Ir<sub>7</sub>Sn (#225); r2SCAN; cell volume: 472.8 Å³; number of atoms in the cell: 32; volume per atom: 14.78 Å³
AlNbW (#63); vdW-DF2; cell volume: 207.8 Å³; number of atoms in the cell: 12; volume per atom: 17.31 Å³
B<sub>4</sub>Cr<sub>2</sub>InNb (#47); r2SCAN+rVV10; cell volume (Z = 1): 81.24 Å³
MnOCl2·2H2O (C2/m); r2SCAN+rVV10; cell volume: 222.0 Å³; number of atoms in the cell: 20
germanium oxide (GeO<sub>2</sub>) (#119); HSE06; cell volume (Z = 8): 422.6 Å³
Cr<sub>2</sub>Pt<sub>6</sub>VW<sub>3</sub> (#12); PET-OMat-S (machine-learned potential); cell volume (Z = 2): 357.8 Å³; volume per atom: 14.91 Å³
AsIn<sub>3</sub>N<sub>2</sub> (#156); r2SCAN; cell volume (Z = 1): 115.7 Å³
HfTe<sub>4</sub>Ti (#74); rVV10; cell volume: 726.7 Å³; number of formula units Z: 4; volume per atom: 30.28 Å³
MgSe<sub>2</sub>Sr (#166); PBE; cell volume (hexagonal axes, Z = 3): 309.6 Å³; volume per atom: 25.80 Å³
N<sub>2</sub>O<sub>3</sub>Zr<sub>3</sub> (#63); r2SCAN; cell volume: 458.6 Å³; number of atoms in the cell: 32; volume per atom: 14.33 Å³
Fe<sub>3</sub>PbTe<sub>2</sub> (#194); r2SCAN+rVV10; cell volume (Z = 2): 270.8 Å³
AgCo<sub>2</sub>Cu<sub>2</sub>In (#187); SevenNet-l3i5 (machine-learned potential); cell volume (6 atoms): 85.73 Å³
CuP<sub>2</sub>Si (#122); PET-OMat-S (machine-learned potential); cell volume (16 atoms): 288.7 Å³
NbO<sub>4</sub>Si (#141); HSE06; cell volume: 254.4 Å³; number of atoms in the cell: 24
PrRu4P12 (Im-3); optB88-vdW; cell volume: 538.9 Å³; number of formula units Z: 2
Li2Zr3N4 (P-3m1); r2SCAN; cell volume (Z = 1): 121.3 Å³